Crystal & Symmetry & System & Functional & Remark & Result & measured \\
\hline
K$_{2}$CdZr(C$_{2}$O$_{4}$)$_{4}$·8H$_{2}$O & #82 & - & HSE & - & theoretical E$_{g}$^dir 4.73 eV; theoretical fundamental gap including spin–orbit effects 4.73 eV & - \\
Cu$_{3}$Co$_{3}$Te$_{2}$O$_{16}$ & #1 & - & HSE & - & theoretical E$_{g}$^dir 1.57 eV; theoretical fundamental gap including spin–orbit effects 1.52 eV & - \\
AgCr(SeO$_{3}$)$_{2}$ & #33 & - & HSE & - & theoretical E$_{g}$^dir 3.89 eV & - \\
auric iodide & #14 & - & HSE & - & theoretical E$_{g}$^dir 1.18 eV; theoretical fundamental gap including spin–orbit effects 0.67 eV & - \\
MnNpSe4 & P2/m & - & r²SCAN+rVV10 & - & theoretical E$_{g}$^dir 0.17 eV; theoretical fundamental gap including spin–orbit effects 0.00 eV & - \\
CsNaTe & #129 & - & HSEsol & - & theoretical E$_{g}$^dir 2.93 eV; theoretical fundamental gap including spin–orbit effects 2.55 eV; volumetric mass density 4.02 g cm⁻³; formation energy with respect to competing phases -47 meV atom⁻¹ & - \\
bismuthinite (bismuth sulphide) & - & structure relaxed with r2SCAN+rVV10 & r²SCANh & - & theoretical E$_{g}$^dir 2.11 eV & Bi2S3 (Pnma): smallest direct gap 1.7 eV (electrodeposited film) \\
BaSn$_{2}$S$_{5}$ & #56 & structure relaxed with r2SCAN+rVV10 & G0W0@PBE & - & theoretical E$_{g}$^dir 2.62 eV & - \\
LiYZnP$_{2}$ & #156 & - & HSE & - & theoretical E$_{g}$^dir 2.17 eV; theoretical fundamental gap including spin–orbit effects 1.04 eV & - \\
cubic KHg₂UCl₆ & Fm3̄m & - & HSE & - & theoretical E$_{g}$^dir 1.88 eV & - \\
sodium tetrachloroindate & #12 & - & HSE & - & theoretical E$_{g}$^dir 4.61 eV; theoretical fundamental gap including spin–orbit effects 4.53 eV & - \\
C12H10O2 & P21/c & - & r²SCAN+rVV10 & - & theoretical E$_{g}$^dir 2.54 eV & - \\
Fe$_{4}$Ti$_{2}$O$_{9}$ & #2 & - & r²SCAN+U & - & theoretical E$_{g}$^dir 1.14 eV & - \\
Ag$_{6}$MnSe$_{4}$ & #121 & - & HSE & - & theoretical E$_{g}$^dir 0.14 eV & - \\
triclinic CsAuBr₆ & P1̄ & - & r²SCAN+rVV10 & - & theoretical E$_{g}$^dir 1.53 eV; theoretical fundamental gap including spin–orbit effects 1.31 eV & - \\
Cs$_{2}$MgNiCl$_{6}$ & #164 & - & r²SCAN+U+rVV10 & - & theoretical E$_{g}$^dir 3.50 eV & - \\
C$_{7}$H$_{2}$Cl$_{3}$N & #14 & - & HSE & - & theoretical E$_{g}$^dir 4.33 eV; theoretical fundamental gap including spin–orbit effects 4.33 eV & - \\
Hg3O(NO3)N & P3m1 & - & HSE & - & theoretical E$_{g}$^dir 2.97 eV & - \\
BaCaZnBi$_{2}$ & #36 & - & HSE & - & theoretical E$_{g}$^dir 0.49 eV; theoretical fundamental gap including spin–orbit effects 0.00 eV & - \\
NaFeTiTe3 & P-1 & - & r²SCAN & - & theoretical E$_{g}$^dir 0.28 eV; theoretical fundamental gap including spin–orbit effects 0.20 eV & - \\
Cu3TaTe4 & P-43m & - & HSE & - & theoretical E$_{g}$^dir 2.28 eV; theoretical fundamental gap including spin–orbit effects 1.67 eV & - \\
Rb3NbO4 & Pnma & - & HSE & - & theoretical E$_{g}$^dir 5.17 eV; theoretical fundamental gap including spin–orbit effects 5.14 eV; volumetric mass density 3.85 g cm⁻³; formation energy with respect to competing phases -144 meV atom⁻¹ & - \\
cupric metaphosphate & #15 & - & HSE & - & theoretical E$_{g}$^dir 4.77 eV & - \\
AgPbBiCl$_{6}$ & #163 & - & HSE & - & theoretical E$_{g}$^dir 3.71 eV; theoretical fundamental gap including spin–orbit effects 2.46 eV; theoretical lowest direct bandgap including spin-orbit interaction 2.46 eV & - \\
AuAlTe$_{2}$ & #122 & - & HSE06+D3 & - & theoretical E$_{g}$^dir 1.40 eV; volumetric mass density 6.97 g cm⁻³; formation energy with respect to competing phases 25 meV atom⁻¹ & - \\
Nd$_{3}$UO$_{6}$Cl$_{3}$ & #176 & - & HSE & 4f levels left out & theoretical E$_{g}$^dir 2.98 eV & - \\
Ca$_{3}$Ga$_{3}$SbSi$_{2}$O$_{14}$ & #150 & - & GW (G0W0@r²SCAN) & - & theoretical E$_{g}$^dir 6.69 eV; quasiparticle residue at the top of the valence band 0.79; renormalisation factor Z at the conduction-band minimum 0.85; theoretical fundamental gap including spin–orbit effects 6.62 eV; theoretical lowest direct bandgap including spin-orbit interaction 6.69 eV & - \\
Li(NH$_{3}$)B$_{3}$H$_{8}$ & #9 & - & HSE & - & theoretical E$_{g}$^dir 7.46 eV; theoretical fundamental gap including spin–orbit effects 7.40 eV & - \\
CuInHfTe$_{2}$Se & #63 & - & HSE & - & theoretical E$_{g}$^dir 0.47 eV; theoretical fundamental gap including spin–orbit effects 0.41 eV; theoretical lowest direct bandgap including spin-orbit interaction 0.41 eV & - \\
Rb$_{3}$PdF$_{5}$ & #127 & - & HSE & - & theoretical E$_{g}$^dir 4.72 eV; theoretical fundamental gap including spin–orbit effects 4.61 eV; theoretical lowest direct bandgap including spin-orbit interaction 4.63 eV & - \\
LiGeSbTe$_{3}$ & #11 & - & HSE & - & theoretical E$_{g}$^dir 0.99 eV; theoretical fundamental gap including spin–orbit effects 0.60 eV; volumetric mass density 5.83 g cm⁻³; formation energy with respect to competing phases 38 meV atom⁻¹ & - \\
Ba$_{2}$Al$_{2}$O$_{5}$ & #74 & - & HSE & - & theoretical E$_{g}$^dir 4.17 eV; theoretical fundamental gap including spin–orbit effects 4.17 eV & - \\